Simulation summary

CuFe2O2(PO4)2 (No. 14) was studied in r2SCAN+U, where its E_hull equals 109 meV/atom, its Fermi-level density of states equals 0.17 per eV per atom, its band value of the electronic specific heat coefficient equals 6.0 mJ/(mol K²) and its crystallographic density D_x equals 3.90 g/cm3.